Calculated properties

r²SCAN predicts that HfAu8Zn2 (space group No. 12) has a principal EFG component Vzz at the Hf site of 3.41 ×10²¹ V/m², a magnitude of the Hf quadrupole coupling constant of 278 MHz, a Hf NQR frequency ν_NQR (highest line) of 59.5 MHz, a principal EFG component Vzz at the Zn site of 1.80 ×10²¹ V/m² and an asymmetry parameter η of the Zn EFG tensor of 0.08.
r²SCAN gives Na2CrO4·4H2O (space group P21/c) a principal EFG component Vzz at the Cr site of -1.19 ×10²¹ V/m², an asymmetry parameter η of the Cr EFG tensor of 0.10, a magnitude of the Cr quadrupole coupling constant of 4.31 MHz and a Cr NQR frequency ν_NQR (highest line) of 2.16 MHz.
r²SCAN gives BaLa8Co4 (space group No. 87) a principal EFG component Vzz at the Ba site of 1.75 ×10²¹ V/m², an asymmetry parameter η of the Ba EFG tensor of 0.00, a magnitude of the Ba quadrupole coupling constant of 9.98 MHz, a Ba NQR frequency ν_NQR (highest line) of 4.99 MHz, a principal EFG component Vzz at the Co site of 3.25 ×10²¹ V/m² and an asymmetry parameter η of the Co EFG tensor of 0.09.
r²SCAN predicts that ScMgSn (space group No. 129) has a principal EFG component Vzz at the Sc site of -0.05 ×10²¹ V/m², an asymmetry parameter η of the Sc EFG tensor of 0.00, a magnitude of the Sc quadrupole coupling constant of 0.281 MHz, a Sc NQR frequency ν_NQR (highest line) of 0.060 MHz, a principal EFG component Vzz at the Mg site of -0.54 ×10²¹ V/m² and an asymmetry parameter η of the Mg EFG tensor of 0.00.
r²SCAN predicts that CaNi4Ga (space group No. 65) has a principal EFG component Vzz at the Ca site of 3.07 ×10²¹ V/m², an asymmetry parameter η of the Ca EFG tensor of 0.50, a magnitude of the Ca quadrupole coupling constant of 3.03 MHz, a Ca NQR frequency ν_NQR (highest line) of 0.631 MHz, a principal EFG component Vzz at the Ga site of 8.43 ×10²¹ V/m² and an asymmetry parameter η of the Ga EFG tensor of 0.74.
r²SCAN predicts that Ca2MgNi2 (space group No. 71) has a principal EFG component Vzz at the Ca site of 2.04 ×10²¹ V/m², an asymmetry parameter η of the Ca EFG tensor of 0.92, a magnitude of the Ca quadrupole coupling constant of 2.01 MHz, a Ca NQR frequency ν_NQR (highest line) of 0.392 MHz, a principal EFG component Vzz at the Mg site of 1.97 ×10²¹ V/m² and an asymmetry parameter η of the Mg EFG tensor of 0.54.
r²SCAN predicts that Hf3NiAu2Zn3 (space group No. 189) has a principal EFG component Vzz at the Ni site of 0.44 ×10²¹ V/m² and an asymmetry parameter η of the Ni EFG tensor of 0.00.
r²SCAN predicts that Cu2AgZn2 (space group No. 127) has a principal EFG component Vzz at the Cu site of -1.72 ×10²¹ V/m², an asymmetry parameter η of the Cu EFG tensor of 0.63, a magnitude of the Cu quadrupole coupling constant of 9.17 MHz, a Cu NQR frequency ν_NQR (highest line) of 4.88 MHz, a principal EFG component Vzz at the Ag site of 2.64 ×10²¹ V/m² and an asymmetry parameter η of the Ag EFG tensor of 0.00.
r²SCAN gives La3Nb2P2N4 (space group No. 139) a principal EFG component Vzz at the N site of 2.95 ×10²¹ V/m², an asymmetry parameter η of the N EFG tensor of 0.33, a magnitude of the N quadrupole coupling constant of 1.46 MHz and a N NQR frequency ν_NQR (highest line) of 1.21 MHz.
r²SCAN gives La2RuPt3Ga4 (space group P-4m2) a principal EFG component Vzz at the La site of 1.91 ×10²¹ V/m², a magnitude of the La quadrupole coupling constant of 9.50 MHz, a La NQR frequency ν_NQR (highest line) of 2.03 MHz, a principal EFG component Vzz at the Ru site of 6.68 ×10²¹ V/m² and an asymmetry parameter η of the Ru EFG tensor of 0.00.
r²SCAN predicts that Sr2ZnTe2F2 (space group No. 115) has a principal EFG component Vzz at the Sr site of 3.05 ×10²¹ V/m², an asymmetry parameter η of the Sr EFG tensor of 0.64, a magnitude of the Sr quadrupole coupling constant of 22.5 MHz, a Sr NQR frequency ν_NQR (highest line) of 3.62 MHz, a principal EFG component Vzz at the Zn site of -0.172 ×10²¹ V/m² and an asymmetry parameter η of the Zn EFG tensor of 0.00.
r²SCAN gives Y2CoRu3 (space group No. 166) a principal EFG component Vzz at the Y site of -1.35 ×10²¹ V/m², an asymmetry parameter η of the Y EFG tensor of 0.00, a principal EFG component Vzz at the Co site of -3.82 ×10²¹ V/m², an asymmetry parameter η of the Co EFG tensor of 0.00, a magnitude of the Co quadrupole coupling constant of 38.8 MHz and a Co NQR frequency ν_NQR (highest line) of 8.31 MHz.
r2SCAN+rVV10 gives NiCo3Se8 (space group No. 12) a principal EFG component Vzz at the Ni site of 1.35 ×10²¹ V/m², an asymmetry parameter η of the Ni EFG tensor of 0.30, a magnitude of the Ni quadrupole coupling constant of 5.29 MHz and a Ni NQR frequency ν_NQR (highest line) of 2.69 MHz.
r2SCAN+rVV10 gives BiScS3 (space group P21/m) a principal EFG component Vzz at the Bi site of 20.4 ×10²¹ V/m², an asymmetry parameter η of the Bi EFG tensor of 0.26, a magnitude of the Bi quadrupole coupling constant of 208 MHz, a Bi NQR frequency ν_NQR (highest line) of 34.4 MHz, a principal EFG component Vzz at the Sc site of 0.83 ×10²¹ V/m² and an asymmetry parameter η of the Sc EFG tensor of 0.93.
r²SCAN gives Cr3Ni (space group Pm-3n) a principal EFG component Vzz at the Cr site of 4.72 ×10²¹ V/m², an asymmetry parameter η of the Cr EFG tensor of 0.05, a magnitude of the Cr quadrupole coupling constant of 17.1 MHz, a Cr NQR frequency ν_NQR (highest line) of 8.56 MHz, a principal EFG component Vzz at the Ni site of 3.64 ×10²¹ V/m² and an asymmetry parameter η of the Ni EFG tensor of 0.00.
r2SCAN+U predicts that Ca2AlMoO5 (space group No. 9) has a principal EFG component Vzz at the Al site of -2.15 ×10²¹ V/m², an asymmetry parameter η of the Al EFG tensor of 0.46, a magnitude of the Al quadrupole coupling constant of 7.60 MHz, an Al NQR frequency ν_NQR (highest line) of 2.20 MHz, a principal EFG component Vzz at the Mo site of 9.81 ×10²¹ V/m² and an asymmetry parameter η of the Mo EFG tensor of 0.26.